DFT results

Crystal; Symmetry; Method; Average interband dielectric loss factor ε″ over the 800–2500 nm band
As1 Ge2 S2; C2/m, No. 12; r2SCAN+rVV10; 5.0